First-principles data

* IrMn<sub>2</sub>Cr (#123): r²SCAN+SOC μ₀M_spin 0.95 T
* Fe7Ir (I4/mmm): r²SCAN+SOC μ₀M_spin 2.37 T
* VPN<sub>3</sub> (#38): r²SCAN+SOC μ₀M_spin 0.17 T
* BaEuI2F2 (P4mm): r²SCAN+SOC μ₀M_spin 0.51 T
* RhFeSc<sub>2</sub> (#123): r²SCAN+SOC μ₀M_spin 0.26 T
* RhRu<sub>2</sub>V<sub>5</sub> (#139): r²SCAN+SOC μ₀M_spin 0.21 T
* Co<sub>5</sub>CaSi<sub>3</sub> (#63): r²SCAN+SOC μ₀M_spin 0.47 T
* MoTiCrO<sub>6</sub> (#102): r²SCAN+SOC μ₀M_spin 0.49 T
* MoGaMnO<sub>6</sub> (#102): r²SCAN+SOC μ₀M_spin 0.51 T
* Pt<sub>3</sub>Pd<sub>5</sub> (#119): r²SCAN+SOC μ₀M_spin 0.32 T
* CrK<sub>2</sub>CsO<sub>4</sub> (#121): r²SCAN+SOC μ₀M_spin 0.07 T
* PtNiFeMo (#119): r²SCAN+SOC μ₀M_spin 0.53 T
* CoNbHf<sub>2</sub> (#123): r²SCAN+SOC μ₀M_spin 0.15 T